Computed values

r2SCAN+rVV10 with HSE06 band edges predicts that the As_{Te} defect in BaTe₂ (space group I4/mcm) has a zero-phonon transition energy for electron capture by the q = 0 defect of 0.81 eV, a Franck–Condon shift for electron capture at charge 0 of 0.23 eV, a mean phonon energy Eph for capture of an electron by the 0 charge state of 13 meV, a classical electron capture barrier ΔEb (initial charge 0) of 0.36 eV, an Eem (radiative e⁻ capture, initial charge 0) of 0.58 eV and a luminescence band width at room temperature for capture of an electron by the defect with charge 0 of 0.26 eV.
r2SCAN with HSE06 band edges predicts that the La_{Th} defect in Th₂O(PO₄)₂ (space group Cmce) has a zero-phonon transition energy for electron capture by the q = 0 defect of 5.53 eV, a Franck–Condon shift for electron capture at charge 0 of 1.69 eV, a mean phonon energy Eph for capture of an electron by the 0 charge state of 50 meV, a HR factor S, lower limit (e⁻ capture, charge state 0) of 33.7, a classical electron capture barrier ΔEb (initial charge 0) of 2.17 eV and an Eem (radiative e⁻ capture, initial charge 0) of 3.83 eV.
HSE06 gives the V_{Te} defect in chalcopyrite AgGaTe₂ a zero-phonon energy for hole capture at a centre of charge -1 of 0.71 eV and a mean energy of the phonons coupled to hole capture by a centre of charge -1 of 16 meV.
r2SCAN with HSE06 band edges predicts that the Si_{Cu} defect in Y₃CuSiS₇ (space group P6₃) (remark: further charges may be stable) has a zero-phonon energy for hole capture at a centre of charge +1 of 1.60 eV, a reorganisation energy λ for hole capture by a centre of charge +1 of 0.39 eV, a mean energy of the phonons coupled to hole capture by a centre of charge +1 of 38 meV, a lower bound to the Huang-Rhys S factor for hole capture at a centre in charge state +1 of 10.2, a classical barrier height Eb for nonradiative h⁺ capture at q = +1 of 0.92 eV and an emission peak energy for radiative hole capture in charge state +1 of 1.20 eV.
r2SCAN with HSE06 band edges gives the N_{S} defect in Ga₄SnS₇ (space group Pc) (site 2a: 0.22 0.24 0.93) (remark: further charges may be stable) a zero-phonon transition energy for electron capture by the q = 0 defect of 2.47 eV, a Franck–Condon shift for electron capture at charge 0 of 0.61 eV, a mean phonon energy Eph for capture of an electron by the 0 charge state of 34 meV, a HR factor S, lower limit (e⁻ capture, charge state 0) of 18.1, a classical electron capture barrier ΔEb (initial charge 0) of 1.41 eV and an Eem (radiative e⁻ capture, initial charge 0) of 1.86 eV.
r2SCAN with HSE06 band edges predicts that P vacancy in CdZnGe2P4 (space group I-4) has a zero-phonon transition energy for electron capture by the q = 0 defect of 1.10 eV, a Franck–Condon shift for electron capture at charge 0 of 0.23 eV, a mean phonon energy Eph for capture of an electron by the 0 charge state of 27 meV, a HR factor S, lower limit (e⁻ capture, charge state 0) of 8.6, a classical electron capture barrier ΔEb (initial charge 0) of 0.80 eV and an Eem (radiative e⁻ capture, initial charge 0) of 0.86 eV.
r2SCAN with HSE06 band edges gives F on O's site in P2O5 (space group Fdd2) (site 16b at 0.08 0.31 0.02) a zero-phonon energy for hole capture at a centre of charge -1 of 4.22 eV, a reorganisation energy λ for hole capture by a centre of charge -1 of 2.07 eV, a mean energy of the phonons coupled to hole capture by a centre of charge -1 of 70 meV, a lower bound to the Huang-Rhys S factor for hole capture at a centre in charge state -1 of 29.7, a classical barrier height Eb for nonradiative h⁺ capture at q = -1 of 0.56 eV and an emission peak energy for radiative hole capture in charge state -1 of 2.15 eV.
r2SCAN with HSE06 band edges gives the Ce_{Mg} defect in MgTa₂O₆ (space group Pbcn) a zero-phonon energy for hole capture at a centre of charge +1 of 3.39 eV, a reorganisation energy λ for hole capture by a centre of charge +1 of 0.99 eV, a mean energy of the phonons coupled to hole capture by a centre of charge +1 of 84 meV, a lower bound to the Huang-Rhys S factor for hole capture at a centre in charge state +1 of 11.8, a classical barrier height Eb for nonradiative h⁺ capture at q = +1 of 1.45 eV and an emission peak energy for radiative hole capture in charge state +1 of 2.40 eV.
r2SCAN with HSE06 band edges gives the Al_{Ti} defect in Ca₂Ti₃O₈ (space group C2/m) (site 2a: 0 0 0) (remark: further charges may be stable) a zero-phonon transition energy for electron capture by the q = 0 defect of 3.41 eV, a Franck–Condon shift for electron capture at charge 0 of 1.43 eV, a mean phonon energy Eph for capture of an electron by the 0 charge state of 65 meV, a HR factor S, lower limit (e⁻ capture, charge state 0) of 21.9, a classical electron capture barrier ΔEb (initial charge 0) of 0.69 eV and an Eem (radiative e⁻ capture, initial charge 0) of 1.98 eV.
r2SCAN+rVV10 with HSE06 band edges predicts that the Mn_{Si} defect in SiSeS (space group C2/m) has a zero-phonon transition energy for electron capture by the q = 0 defect of 1.70 eV, a Franck–Condon shift for electron capture at charge 0 of 0.47 eV, a mean phonon energy Eph for capture of an electron by the 0 charge state of 33 meV, an Eem (radiative e⁻ capture, initial charge 0) of 1.23 eV and a luminescence band width at room temperature for capture of an electron by the defect with charge 0 of 0.39 eV.
r2SCAN with HSE06 band edges gives the Li_{Sr} defect in Ba₆SrZr(BO₃)₆ (space group R3̄) (remark: further charges may be stable) a zero-phonon transition energy for electron capture by the q = 0 defect of 4.36 eV, a Franck–Condon shift for electron capture at charge 0 of 1.25 eV, a mean phonon energy Eph for capture of an electron by the 0 charge state of 82 meV, a classical electron capture barrier ΔEb (initial charge 0) of 1.94 eV, an Eem (radiative e⁻ capture, initial charge 0) of 3.11 eV and a luminescence band width at room temperature for capture of an electron by the defect with charge 0 of 0.78 eV.
r2SCAN+rVV10 with HSE06 band edges predicts that interstitial Te in Cd4ZnTe5 (space group R3m) has a zero-phonon transition energy for electron capture by the q = +1 defect of 1.11 eV, a Franck–Condon shift for electron capture at charge +1 of 0.15 eV, an Eem (radiative e⁻ capture, initial charge +1) of 0.96 eV and a luminescence band width at room temperature for capture of an electron by the defect with charge +1 of 0.22 eV.
r2SCAN+rVV10 with HSE06 band edges predicts that the Teᵢ defect in AgAlTe₂ (space group I4̄2d) (remark: further charges may be stable) has a zero-phonon energy for hole capture at a centre of charge -2 of 1.72 eV, a reorganisation energy λ for hole capture by a centre of charge -2 of 0.45 eV, an emission peak energy for radiative hole capture in charge state -2 of 1.26 eV and a free-to-bound emission linewidth at room temperature (hole capture in charge state -2) of 0.37 eV.
r2SCAN with HSE06 band edges gives the Bi_{S} defect in wittichenite (BiCu₃S₃) (site 4a: 0.12 0.55 0.75) a zero-phonon energy for hole capture at a centre of charge -1 of 0.87 eV, a reorganisation energy λ for hole capture by a centre of charge -1 of 0.15 eV, a mean energy of the phonons coupled to hole capture by a centre of charge -1 of 11 meV, a classical barrier height Eb for nonradiative h⁺ capture at q = -1 of 0.88 eV, an emission peak energy for radiative hole capture in charge state -1 of 0.72 eV and a free-to-bound emission linewidth at room temperature (hole capture in charge state -1) of 0.21 eV.
r2SCAN+rVV10 with HSE06 band edges gives Be on B's site in Bi3B5O12 (space group Pnma) (site 4c at 0.44 0.25 0.61) (remark: further charges may be stable) a zero-phonon transition energy for electron capture by the q = 0 defect of 3.39 eV, a Franck–Condon shift for electron capture at charge 0 of 0.97 eV, a mean phonon energy Eph for capture of an electron by the 0 charge state of 95 meV, a classical electron capture barrier ΔEb (initial charge 0) of 1.50 eV, an Eem (radiative e⁻ capture, initial charge 0) of 2.42 eV and a luminescence band width at room temperature for capture of an electron by the defect with charge 0 of 0.74 eV.
r2SCAN with HSE06 band edges predicts that the V_{N} defect in BaMg₃TiN₄ (space group Cm) (site 2a: 0.62 0 0.37) (remark: further charges may be stable) has a zero-phonon transition energy for electron capture by the q = +2 defect of 1.89 eV, a Franck–Condon shift for electron capture at charge +2 of 0.55 eV, a mean phonon energy Eph for capture of an electron by the +2 charge state of 49 meV, a HR factor S, lower limit (e⁻ capture, charge state +2) of 11.3, a classical electron capture barrier ΔEb (initial charge +2) of 0.82 eV and an Eem (radiative e⁻ capture, initial charge +2) of 1.34 eV.